DFT results

Within r²SCAN+U, NiTi4(PO4)6 in R-3 is found to have a hull distance of 2 meV atom⁻¹ and a mass per unit volume of 3.13 g/cc. Within r2SCAN, BaU2O7 in I4_1/amd, #141 is found to have a hull distance of 0.0 meV atom⁻¹, a cohesive energy of the solid of 6.66 eV per atom, a mass per unit volume of 7.84 g/cc and a formation energy with SOC of -3.411 eV per atom. As measured, it has a formation enthalpy of -3237.2 kJ/mol (298.15 K, solution calorimetry). Within r²SCAN+rVV10, K2Pb2TeSe2 in C2/m, #12 is found to have a hull distance of 127 meV atom⁻¹, a cohesive energy of the solid of 3.08 eV per atom, a mass per unit volume of 4.91 g/cc and a formation energy with SOC of -0.755 eV per atom. Within r²SCAN+U+rVV10, MnF5 in Pbcm is found to have a hull distance of 58 meV atom⁻¹ and a mass per unit volume of 3.32 g/cc. Within r2SCAN, Na2GePoO6 in P-31c, #163 is found to have a hull distance of 21 meV atom⁻¹, a cohesive energy of the solid of 4.00 eV per atom, a mass per unit volume of 5.53 g/cc and a formation energy with SOC of -1.406 eV per atom. KPuO(PO4) in C2/c, #15 was studied in r2SCAN, where its hull distance equals 22 meV atom⁻¹, its cohesive energy of the solid equals 5.56 eV per atom, its mass per unit volume equals 5.34 g/cc and its formation energy with SOC equals -2.866 eV per atom. Fe2AlCl8 in C2/m was studied in r²SCAN+U+rVV10, where its hull distance equals 133 meV atom⁻¹ and its mass per unit volume equals 2.56 g/cc. MnTiMoO6 in P4_2nm, #102 was studied in r²SCAN+U, where its hull distance equals 62 meV atom⁻¹ and its mass per unit volume equals 5.11 g/cc. Within r²SCAN+U, Ca4MnF10 in R-3m is found to have a hull distance of 11 meV atom⁻¹ and a mass per unit volume of 3.44 g/cc. Within r2SCAN, BaSr2Np3N8 in R3m, #160 is found to have a hull distance of 22 meV atom⁻¹, a cohesive energy of the solid of 5.31 eV per atom, a mass per unit volume of 7.51 g/cc and a formation energy with SOC of -1.289 eV per atom. KNa3Al4Ge4O16 in P21 was studied in r2SCAN, where its hull distance equals 3 meV atom⁻¹, its cohesive energy of the solid equals 5.28 eV per atom and its mass per unit volume equals 3.30 g/cc. Within r²SCAN+rVV10, C13H21BrMgO in P-1, #2 is found to have a hull distance of 152 meV atom⁻¹, a cohesive energy of the solid of 4.42 eV per atom and a mass per unit volume of 1.44 g/cc.